Computed values

formula, space group, theory, result
CaO7Sr2Ti2, "I4mm, tetragonal", SevenNet-0 (machine-learned potential), cell volume V 310.1 Å³; number of atoms in the cell 24
MoIrSiGe, Pmm2, r²SCAN, conventional cell volume (Z = 3) 168.1 Å³